Simulation summary

GGA-PBEsol run on Cd1 K1 Na1 S4 Sn1 (space group C2) finished: unit cell volume (Z = 6) = 1163 Å³, volume per atom = 24.23 Å³
r²SCAN run on lithium tantalum nitride (LiTa3N4) (space group Pnnm) finished: unit cell volume (Z = 2) = 161.3 Å³
PET-OMat-S (machine-learned potential) run on YNiSb (space group F-43m) finished: unit cell volume (12 atoms) = 256.6 Å³, volume per atom = 21.38 Å³
GGA-PBEsol run on RuPtP (space group F-43m) finished: unit cell volume (12 atoms) = 170.5 Å³, volume per atom = 14.21 Å³
vdW-DF-cx run on Cl1 Te1 Y1 (space group P21/m) finished: unit cell volume = 196.6 Å³, number of atoms in the cell = 6
OFR2 run on lithium gold molybdenum selenide (LiAuMoSe4) (space group I-4) finished: unit cell volume (14 atoms) = 364.8 Å³
rev-vdW-DF2 run on boron monosulfide (BS) (space group R-3m) finished: unit cell volume (hexagonal axes) = 329.3 Å³, number of formula units Z = 12
r²SCAN run on YNi2Ga (space group P63/mmc) finished: unit cell volume = 130.5 Å³, number of atoms in the cell = 8
HSE06 run on strontium calcium silver oxide (SrCaAg2O4) (space group C2/m) finished: unit cell volume = 467.4 Å³, number of formula units Z = 4
r2SCAN+rVV10+SOC run on iron nickel telluride (FeNi2Te4) (space group C2/m) finished: unit cell volume (14 atoms) = 275.3 Å³
r²SCAN run on Na2SrAl2SiO4(PO4)2 (space group I41/acd) finished: unit cell volume = 1656 Å³, number of atoms in the cell = 160, volume per atom = 10.35 Å³
r2SCAN+rVV10 run on ScAg3GaBi3 intermetallic (space group Cm) finished: unit cell volume (Z = 20) = 3862 Å³, volume per atom = 24.14 Å³
GGA-PBE run on hexagonal barium vanadium sulfide (space group P63/mmc) finished: unit cell volume (Z = 2) = 223.2 Å³
optPBE-vdW run on strontium copper silver telluride (Sr2CuAg3Te4) (space group C222) finished: unit cell volume (20 atoms) = 553.9 Å³, volume per atom = 27.70 Å³
r²SCAN run on Sr5Pd2Au2 intermetallic (space group Cmce) finished: unit cell volume = 1087 Å³, number of formula units Z = 4, volume per atom = 30.20 Å³
revPBE run on L12 HfIr3 finished: unit cell volume (Z = 1) = 63.11 Å³, volume per atom = 15.78 Å³
LDA run on lead iron nitride (Pb3FeN3) (space group P63/m) finished: unit cell volume (Z = 2) = 250.4 Å³, volume per atom = 17.89 Å³
TM run on IrPtSn4 intermetallic (space group P4/mmm) finished: unit cell volume (Z = 1) = 129.6 Å³
r²SCAN run on KSbF6 (space group P42/mcm) finished: unit cell volume (Z = 2) = 265.9 Å³
r²SCAN run on palladium dioxide (PdO2) (space group Pnnm) finished: unit cell volume (6 atoms) = 62.70 Å³
rev-vdW-DF2 run on Ta2WB6 (space group P6/mmm) finished: unit cell volume = 81.36 Å³, number of formula units Z = 1
MACE-MPA-0 (machine-learned potential) run on niobium aluminum carbide (Nb3AlC2) (space group P63/mmc) finished: unit cell volume (12 atoms) = 163.9 Å³
r²SCAN run on NaLi2AlH6 (space group P1) finished: unit cell volume = 197.0 Å³, number of formula units Z = 2
PET-OMat-S+D3(BJ) (machine-learned potential) run on WMoTe4 (space group Cm) finished: unit cell volume = 292.3 Å³, number of formula units Z = 2, volume per atom = 24.36 Å³